Simulation summary

BaVO3Cl (Pnma), at 300 K by r2SCAN => median mean free path of heat-carrying phonons 5.1 nm, median group velocity of heat-carrying phonons 2.4 km s⁻¹, median heat-carrier lifetime 2.4 ps
BeCN2 (I-42d), at 600 K by r2SCAN => a-axis lattice thermal conductivity of a single 100 nm grain 6.0 W/(m K), κ_L along b in a single 100 nm grain 6.0 W/(m K), intragranular κ_lat along the c axis (grain size 100 nm) 11 W/(m K)
LaY2Ag (P4mm) by r2SCAN => resistivity–mean free path product along the worst axis 127 ×10⁻¹⁶ Ω m²
erbium vanadate (I4_1/a) by r2SCAN => max. polar LO freq. 920 cm-1
HfFe4Cu (F-43m) by r2SCAN => real relative permittivity (n² − k²) at 633 nm -4.8, imaginary relative permittivity (2nk) at 633 nm 22
La2Pd4Ge3Bi (P-4m2) by r2SCAN => imaginary part of the interband dielectric function at 0.5 eV 72, imaginary part of the interband dielectric function at 0.75 eV 40, imaginary part of the interband dielectric function at 1 eV 29, imaginary part of the interband dielectric function at 1.25 eV 25, imaginary part of the interband dielectric function at 1.5 eV 14, imaginary part of the interband dielectric function at 2 eV 12
LaY7O12 (C2/c), Mg incorporated on the La sublattice by r²SCAN with HSE06 band edges => (-1/0) acceptor level above the valence band 1.09 eV, (-1/0) acceptor level below the conduction band 4.48 eV
Gd3SbO3 (C2/m) by r2SCAN => bulk modulus 101 GPa
Ag2Zn5Ga (I4mm) by r2SCAN => unscreened Drude plasma energy 7.47 eV, smallest eigenvalue of the unscreened plasma frequency tensor 6.17 eV, energy of the lowest-lying plasmon 12.26 eV, Q_LSP (−ε′/ε″) at 633 nm 1.3, α_s (opaque sample) 18 %, visible transmittance T_vis at a film thickness of 10 nm 14 %
Rb3NaTh2Te6 (C2/m) by r²SCAN+rVV10 => magnitude of C_Q(Th) 610 MHz, highest Th NQR frequency 163 MHz
CsSrCO3F (P-6m2), +1.5% biaxial strain in the (11-20) plane by r2SCAN => calculated lowest direct band-gap energy E_dir 4.826 eV
C14H10N4O6 (P21/c) by r²SCAN+rVV10 => shortest H–N bond length 1.02 Å, shortest C–H bond length 1.08 Å, shortest O–N bond length 1.22 Å, shortest C–O bond length 1.24 Å, minimum C–C interatomic distance 1.38 Å
BaNi9As5 (P6_3/mmc) by r2SCAN => bandwidth of hyperbolic dispersion 0.00 eV, absorptive part ε_2 of the interband dielectric function averaged from 800 to 2500 nm 28
Na2CoGeO4 (Pc) by r²SCAN+U shifted to the HSE06 gap => long-wavelength index of refraction 1.69, electronic contribution to the dielectric constant 2.85, refractive index at 589 nm 1.72, long-wavelength Δn 0.010, 589 nm birefringence 0.012, V_d 32
Pr3Cu4Sn4 (Immm) by r2SCAN => critical temperature T_c (Coulomb pseudopotential μ* = 0.10, 4f moments excluded) 0.00 K, critical temperature T_c (Coulomb pseudopotential μ* = 0.16, 4f moments excluded) 0.00 K
YSbSe3 (R-3) by r²SCAN+rVV10 shifted to the HSE06 gap => calculated energy difference ΔE (absorption onset minus band gap) 0.37 eV, direct-transition absorption onset at α = 10 × 10⁴ cm⁻¹ 2.28 eV, direct absorption coefficient at 589 nm 2.8 per μm, ideal solar cell efficiency for a 0.5 μm thick absorber with direct absorption only 19.2 %